Computed values

r²SCAN+rVV10 predicts that amorphous La0.54Ti0.46O1.73 (remark: a learned potential made the glass; this method failed its lab check; its conductivities tend to be low) has a Allen-Feldman thermal conductivity at 300 K of 0.788 W/(m K) and a thermal diffusivity at 300 K of 0.345 mm²/s. r²SCAN+rVV10 predicts that amorphous Ge16Sb48Te36 (remark: a learned potential made the glass; this method failed its lab check; its conductivities tend to be low) has a Allen-Feldman thermal conductivity at 300 K of 0.146 W/(m K) and a thermal diffusivity at 300 K of 0.120 mm²/s. r²SCAN+rVV10 gives amorphous Nb39La37Ti24 oxide (remark: a learned potential made the glass; this method failed its lab check; its conductivities tend to be low) a Allen-Feldman thermal conductivity at 300 K of 0.765 W/(m K) and a thermal diffusivity at 300 K of 0.337 mm²/s. r²SCAN+rVV10 predicts that amorphous Ta0.6Hf0.4O2.3 (remark: a learned potential made the glass; this method failed its lab check; its conductivities tend to be low) has a Allen-Feldman thermal conductivity at 300 K of 0.741 W/(m K) and a thermal diffusivity at 300 K of 0.314 mm²/s. r²SCAN+rVV10 predicts that amorphous Hf0.54Zr0.46O2 (remark: a learned potential made the glass; this method failed its lab check; its conductivities tend to be low) has a Allen-Feldman thermal conductivity at 300 K of 0.879 W/(m K) and a thermal diffusivity at 300 K of 0.349 mm²/s. r²SCAN+rVV10 gives amorphous C0.4Si0.36N0.24 (2.122 g/cc) (remark: a learned potential made the glass; this method failed its lab check; its conductivities tend to be low) a Allen-Feldman thermal conductivity at 300 K of 0.923 W/(m K) and a thermal diffusivity at 300 K of 0.549 mm²/s. r²SCAN+rVV10 predicts that amorphous Al0.55Hf0.18La0.16Ti0.11O1.645 (remark: a learned potential made the glass; this method failed its lab check; its conductivities tend to be low) has a Allen-Feldman thermal conductivity at 300 K of 0.939 W/(m K) and a thermal diffusivity at 300 K of 0.389 mm²/s. r²SCAN+rVV10 predicts that amorphous Si0.82Y0.18O1.91 (remark: a learned potential made the glass; this method failed its lab check; its conductivities tend to be low) has a Allen-Feldman thermal conductivity at 300 K of 0.802 W/(m K) and a thermal diffusivity at 300 K of 0.441 mm²/s. r²SCAN+rVV10 gives amorphous SiAlOxNy (Si:Al = 89:11, O:N = 65:35) (remark: a learned potential made the glass; this method failed its lab check; its conductivities tend to be low) a Allen-Feldman thermal conductivity at 300 K of 1.05 W/(m K) and a thermal diffusivity at 300 K of 0.556 mm²/s. r²SCAN+rVV10 predicts that amorphous N24O8Si68 (2.502 g/cc) (remark: a learned potential made the glass; this method failed its lab check; its conductivities tend to be low) has a Allen-Feldman thermal conductivity at 300 K of 0.804 W/(m K) and a thermal diffusivity at 300 K of 0.443 mm²/s. r²SCAN+rVV10 gives amorphous Si61Sr20Al19 oxide (remark: a learned potential made the glass; this method failed its lab check; its conductivities tend to be low) a Allen-Feldman thermal conductivity at 300 K of 0.767 W/(m K) and a thermal diffusivity at 300 K of 0.421 mm²/s. r²SCAN+rVV10 predicts that amorphous Ga0.45In0.36Sn0.11Zn0.08O1.515 (remark: a learned potential made the glass; this method failed its lab check; its conductivities tend to be low) has a Allen-Feldman thermal conductivity at 300 K of 0.800 W/(m K) and a thermal diffusivity at 300 K of 0.314 mm²/s. r²SCAN+rVV10 gives amorphous As28Ge30Se30Si12 (remark: a learned potential made the glass; this method failed its lab check; its conductivities tend to be low) a Allen-Feldman thermal conductivity at 300 K of 0.198 W/(m K) and a thermal diffusivity at 300 K of 0.132 mm²/s. r²SCAN+rVV10 predicts that amorphous Ag7Ge26Se45Te22 (remark: a learned potential made the glass; this method failed its lab check; its conductivities tend to be low) has a Allen-Feldman thermal conductivity at 300 K of 0.147 W/(m K) and a thermal diffusivity at 300 K of 0.111 mm²/s. r²SCAN+rVV10 predicts that amorphous Sb32Ge7Se61 (remark: a learned potential made the glass; this method failed its lab check; its conductivities tend to be low) has a Allen-Feldman thermal conductivity at 300 K of 0.165 W/(m K) and a thermal diffusivity at 300 K of 0.127 mm²/s. r²SCAN+rVV10 gives amorphous Ta0.48Ti0.27La0.25O2.115 (remark: a learned potential made the glass; this method failed its lab check; its conductivities tend to be low) a Allen-Feldman thermal conductivity at 300 K of 0.736 W/(m K) and a thermal diffusivity at 300 K of 0.322 mm²/s.